First-principles data

tantalum monophosphide [Pnma] / PBEsol / unit-cell volume (8 atoms) 125.6 Å³
thortveitite-type chromium(II) pyrophosphate / HSE06 (remark: not the ground state) / conventional cell volume 262.4 Å³ / number of atoms in the cell 22 / volume per atom 11.93 Å³
In4GaAs4Sb [R3m] / HSEsol / unit cell volume (hexagonal axes) 833.2 Å³ / number of formula units Z 3 / volume per atom 27.77 Å³
Ru2AgCu3 [Amm2] / BEEF-vdW / cell volume 169.4 Å³ / number of formula units Z 2
Ga2Al4O9 [P-3c1] / r2SCAN+rVV10 / volume of the unit cell (Z = 2) 264.9 Å³ / volume per atom 8.830 Å³
ilmenite-type zinc metagermanate [R-3] / HSE06 / volume of the unit cell (hexagonal axes, 30 atoms) 297.6 Å³
IrNiSi2 [Pmm2] / MACE-MPA-0 (machine-learned potential) / unit cell volume 50.57 Å³ / number of formula units Z 1
K3AuSeS [R3c] / LDA / conventional cell volume (hexagonal axes) 1105 Å³ / number of formula units Z 6 / volume per atom 30.70 Å³
barium silicofluoride [R-3m] / r2SCAN / cell volume (hexagonal axes, 24 atoms) 313.2 Å³
Y2N [R-3m] / r2SCAN+SOC / unit cell volume (hexagonal axes) 188.8 Å³ / number of atoms in the cell 9
Mg2V4B9 [Cmcm] / r2SCAN / unit cell volume 528.6 Å³ / number of formula units Z 4
TaMoRu2Ni2Si6 [Cm] / PET-OMAD-S (machine-learned potential) / unit-cell volume 351.6 Å³ / number of formula units Z 2 / volume per atom 14.65 Å³
Mg2GeSn3O6 [Cm] / PBEsol / volume of the unit cell 409.9 Å³ / number of formula units Z 2 / volume per atom 17.08 Å³
Hf6HgBi2 [P-62m] / PBEsol / volume of the unit cell (Z = 1) 198.9 Å³
Hf2ZrWC4 [C2/m] / PBEsol / volume of the unit cell (16 atoms) 187.7 Å³
Pd6GeSi2 [P-6] / PBE / cell volume V 133.0 Å³ / number of atoms in the cell 9